First-principles data

Crystal, Theory, Fractional coverage of CO [ML]
Rh3Cu overlayer on the Rh(111) substrate at 170 °C, RPBE energies in a Boltzmann average over cells with 0 to 3 CO, 0.50